First-principles data

* PdSbO4 [I41md]: r²SCAN site moments (Pd) 0.66 μB
* K3NbO(PO4)2 [P21/c]: r²SCAN mean Bader basin volume (K) 19.6 Å³, mean Bader basin volume (Nb) 9.3 Å³, mean Bader basin volume (P) 2.9 Å³, mean Bader basin volume (O) 16.4 Å³
* Ag (001) bonded to baddeleyite-structured HfO2 (111): r2SCAN+rVV10 (remark: this method failed a lab check: a work of adhesion's change between two substrates) work of separation 0.72 J/m², work of adhesion (at most twice the metal's surface energy) 0.72 J/m², contact angle 116 degrees
* Ti2CrNiIr2Al2 [P-4m2]: r²SCAN quadrupole coupling size (Cr) 1.55 MHz, highest NQR line (Cr) 0.775 MHz, field gradient Vzz (Ni) -0.15 ×10²¹ V/m², field gradient's asymmetry (Ni) 0.00, quadrupole coupling size (Ni) 0.583 MHz, highest NQR line (Ni) 0.292 MHz
* YScCuAg [P4mm]: GGA-PBEsol phonon-limited resistivity at 300 K 30.3 μΩ cm
* CuAuSn [I4/mmm], +1.5% biaxial strain in (001), no Poisson relaxation: r²SCAN mean distance to the nearest neighbour 2.704 Å, shortest distance from Cu to its first shell of neighbours 2.669 Å, longest distance from Cu to its first shell of neighbours 2.957 Å
* SrNiReO6 [C2]: r2SCAN+U electron mass (at 3° from [101]) 2.8 m_e, electron mass (along b) 4.7 m_e, electron mass (at 2° from [10−1]) 14 m_e
* K2PdF5 [P4/mmm]: r²SCAN field gradient Vzz (K) 1.63 ×10²¹ V/m², field gradient's asymmetry (K) 0.73, quadrupole coupling size (K) 2.38 MHz, highest NQR line (K) 1.29 MHz
* Dy2CO [I41/amd]: Meep, on r2SCAN wire-grid extinction ratio at 193 nm 33.2 dB, wire-grid transmittance at 193 nm 30 %
* Ga4BiAs3 [Amm2], conduction electrons: HSE06+SOC Seebeck coefficient at 600 K (doping 1e+18 per cm³) -10 μV/K, Seebeck coefficient at 600 K (doping 1e+19 per cm³) -100 μV/K, Seebeck coefficient at 600 K (doping 1e+20 per cm³) -79 μV/K
* SrMg3Pt [P21/m]: r²SCAN resistivity times mean free path along worst axis 24.1 ×10⁻¹⁶ Ω m²
* Ba8As5Se [I-4], (110)-oriented surface, top layer Ba, then As, 2 Ba, As, Ba and As: r2SCAN+rVV10 work function 2.75 eV